{"formula": "O24 P6 Sr1 Zr4", "sg": "R3̄", "case": "Sr 3d5/2 core-level photoemission", "xc": "hybrid DFT (HSE06)", "binding energy from the valence band top [eV]": 130.40}
{"formula": "Y4IrTe3", "sg": "Cmmm", "xc": "r²SCAN+rVV10", "formation energy [eV/atom]": -1.40}
{"formula": "BaCa3Rh", "sg": "P1", "xc": "DFT (r2SCAN)", "volume [Å³/atom]": 37.8}
{"formula": "Al8 As3 P4 Sb1", "sg": "P3m1", "xc": "DFT (PBEsol)", "elastic constant C33 [GPa]": 153.2, "elastic constant C44 [GPa]": 31.05, "Poisson's ratio (Hill average)": 0.280, "Vickers hardness (empirical estimate) [GPa]": 5.883, "longitudinal speed of sound in a polycrystal [km/s]": 6.318, "transverse speed of sound in a polycrystal [km/s]": 3.493}
{"formula": "Al4 La1 Pd6", "sg": "P6̄m2", "xc": "DFT (r2SCAN)", "resistivity times mean free path along worst axis [×10⁻¹⁶ Ω m²]": 17.7}
{"formula": "Al1 Ba5 Mo2 O11", "sg": "Pnma", "xc": "r²SCAN+U", "electron effective mass [m_e]": 40.00}
{"formula": "Al7 Ni5", "sg": "Amm2", "xc": "EAM (force field)", "remark": "doubtful: it relaxed to a cell whose proportions differ from the given one's by over 8%", "lowest optical phonon at the zone centre (negative if imaginary) [cm⁻¹]": 70.53}
{"formula": "non-crystalline Ga₁₀Ge₃₀Se₆₀ (at.%)", "xc": "r²SCAN+rVV10", "remark": "a learned potential made the glass; its conductivities tend to be high", "Cahill-Pohl minimum thermal conductivity at 300 K [W/(m K)]": 0.33, "Cahill-Pohl minimum thermal conductivity at high temperature [W/(m K)]": 0.33, "longitudinal speed of sound [km/s]": 2.58, "transverse speed of sound [km/s]": 1.44}
{"formula": "B2 NpAs", "xc": "DFT (r2SCAN)", "plasma frequency [eV]": 4.05, "rms Fermi velocity [×10⁵ m/s]": 4.00, "resistivity times mean free path [×10⁻¹⁶ Ω m²]": 12.9, "spin polarisation of current [%]": 95}
{"formula": "RbNdTe4", "sg": "P4/nbm", "xc": "r²SCAN+rVV10", "elastic constant (C11) [GPa]": 61.2, "elastic constant (C12) [GPa]": 34.4, "elastic constant (C13) [GPa]": 13.5, "elastic constant (C33) [GPa]": 37.9, "elastic constant (C44) [GPa]": 13.9, "elastic constant (C66) [GPa]": 38.8}
{"formula": "Ag4 Ge2 Hg1 S7", "sg": "Cc", "case": "Ge 3d core-level photoemission, reference: germanium, in space group 227", "xc": "DFT (r2SCAN)", "binding energy from the valence band top [eV]": 30.05, "binding energy shift [eV]": 0.69, "initial state part of the shift [eV]": 0.45, "screening part of the shift [eV]": 0.24}
{"formula": "4H-ZnS", "xc": "DFT (r2SCAN)", "electron Frohlich coupling": 0.532, "electron polaron binding [meV]": 23, "electron polaron mass [m_e]": 0.22, "hole Frohlich coupling": 1.10, "hole polaron binding [meV]": 47, "hole polaron mass [m_e]": 1.2}
{"formula": "Li2 Se2 Sr1", "sg": "P3̄m1", "xc": "PBEsol+D3(BJ)", "theoretical smallest direct gap [eV]": 3.289}
{"formula": "SiB3", "sg": "Imma", "xc": "DFT (r2SCAN)", "mean longitudinal polar phonon [meV]": 43}
{"formula": "F8 Sc2 Sr1", "sg": "C2/m", "case": "F interstitial (Fᵢ), at the allowed chemical potentials that minimize its formation energy", "xc": "r²SCAN with HSE06 band edges", "formation energy with Fermi level at valence band top (charge +1) [eV]": 1.51, "formation energy with Fermi level at valence band top (charge 0) [eV]": 2.70, "formation energy with Fermi level at valence band top (charge -1) [eV]": 4.87}
{"formula": "Cd2 H2 O6 S1", "sg": "C2/c", "xc": "DFT (r2SCAN)", "electron mass (along b) [m_e]": 0.40, "electron mass (at 9° from c) [m_e]": 0.43, "electron mass (at 9° from the normal to the bc plane) [m_e]": 0.47}
{"formula": "Al1 B2 Mg2 Ru5", "sg": "P4/mbm", "xc": "DFT (r2SCAN)", "volume [Å³/atom]": 12.8}
{"formula": "Ag2CuPSe4", "sg": "I-4", "xc": "DFT (r2SCAN)", "formation energy [eV/atom]": -0.17}
{"formula": "GaAs(100) on Ba₂OTe(001)", "xc": "r²SCAN+rVV10 with HSE06 band edges", "valence offset (film less substrate) [eV]": 0.89, "conduction offset (film less substrate) [eV]": -0.22}
{"formula": "In2Se3-oct/HfNI bilayer", "xc": "HSE06 with r²SCAN's spin-orbit shift", "remark": "unreliable, as it has next to no gap", "theoretical lower sheet's gap [eV]": 1.37, "theoretical upper sheet's gap [eV]": 1.50}
{"formula": "Mg2 S3 Zn1", "sg": "Cc", "case": "T = 600 K", "xc": "DFT (r2SCAN)", "frequency below which heat is carried (50%) [cm-1]": 52, "frequency below which heat is carried (90%) [cm-1]": 138}
{"formula": "Bi1 Cl1 Mn1 O2", "sg": "P2₁/m", "xc": "r²SCAN+U+rVV10", "hole mass (along b) [m_e]": 5.2, "hole mass (at 4° from c) [m_e]": 6.8}
{"formula": "Ca3 N3 P1", "sg": "P4/mmm", "xc": "HSEsol", "bulk modulus [GPa]": 82}
{"formula": "F5 K1 Pd1", "sg": "C2/c", "xc": "DFT (r2SCAN)", "distance to the next valence band [eV]": 0.00}
{"formula": "Al1 Ga1 S2 Se1", "sg": "Cmc2₁", "xc": "mTASK", "hole mass (harmonic mean over directions) [m_e]": 1.044}
{"formula": "Al2 Ge1 Mn1", "sg": "Cmcm", "xc": "DFT (r2SCAN)", "remark": "metallic, and in good metals electrons carry most of the heat", "bulk over shear modulus": 1.37, "longitudinal sound speed [km/s]": 6.25, "transverse sound speed [km/s]": 3.81, "mean sound speed [km/s]": 4.20, "Debye temperature [K]": 509, "minimum lattice thermal conductivity [W/(m K)]": 1.3}
{"formula": "B2 Ca1 Rh3", "sg": "P6/mmm", "case": "(0001) face, top layer a half-occupied layer of CaB₂, then 3 Rh", "xc": "DFT (r2SCAN)", "surface energy [J/m2]": 2.07}
{"formula": "S2 Tb1 Tl1", "sg": "R3̄m", "case": "hole transport", "xc": "hybrid DFT (HSE06)", "highest power factor over relaxation time (300 K) [×10¹⁰ W/(m K² s)]": 2.8, "highest power factor over relaxation time (600 K) [×10¹⁰ W/(m K² s)]": 7.5, "highest power factor over relaxation time (900 K) [×10¹⁰ W/(m K² s)]": 14}
{"formula": "Sc8PtGa2", "sg": "C2/m", "xc": "DFT (r2SCAN)", "states at the Fermi level per eV per atom of its element (Sc 3d)": 0.96, "states at the Fermi level per eV per atom of its element (Pt 5d)": 0.20, "states at the Fermi level per eV per atom of its element (Ga 4s)": 0.010, "states at the Fermi level per eV per atom of its element (Ga 4p)": 0.17}
{"formula": "Ca4 N2 Pb1 Tl1", "sg": "Amm2", "xc": "DFT (r2SCAN)", "mean Bader basin volume (Ca) [Å³]": 14.4, "mean Bader basin volume (Tl) [Å³]": 37.3, "mean Bader basin volume (Pb) [Å³]": 40.6, "mean Bader basin volume (N) [Å³]": 20.9}
{"formula": "β-NaGaO₂", "case": "atoms: as cut", "xc": "G₀W₀@r²SCAN", "theoretical band gap by G0W0 [eV]": 5.83}
{"formula": "Ge3 Si4 Sn1", "sg": "Cm", "case": "-1% (001) biaxial strain", "xc": "DFT (PBEsol)", "remark": "without LO-TO splitting", "highest zone-center phonon [cm-1]": 494}